Computed values

| Formula | Symmetry | Method | Remark | Result |
|---|---|---|---|---|
| cubic Cs2SiH6 | Fm-3m, #225 | r²SCAN | - | conventional cell volume 619.3 Å³; number of formula units Z 4; volume per atom 17.20 Å³ |
| orthorhombic Mo3NbSe8 | Pmm2, #25 | GFN1-xTB (tight binding) | doubtful: it relaxed to a cell whose proportions differ from the given one's by over 8% | conventional cell volume 230.7 Å³; number of atoms in the cell 12 |
| monoclinic ThCs2Cl4I2 | C2/m, #12 | r²SCAN | - | conventional cell volume 721.4 Å³; number of formula units Z 2 |
| hexagonal Sn3Os2ReZr3 | P-62m, #189 | r²SCAN | - | conventional cell volume 171.7 Å³; number of formula units Z 1 |